1. MgCd₂Zn₃S₆ (Pmm2, orthorhombic): PBEsol V/N 21 Å^3/atom
2. Sr8Mg2Ga (C2/m): r2SCAN K_0 16 GPa
3. HfSn₂Se₆ (R3̄, rhombohedral): r2SCAN+D3(BJ) V/N 26 Å^3/atom
4. K₃Ti₂TaO₈ (P3̄m1, trigonal): r2SCAN E_above_hull 52 meV per atom, cohesive energy 5.91 eV/atom, mass density 4.00 g/cm³, formation enthalpy with spin-orbit coupling -2.866 eV/atom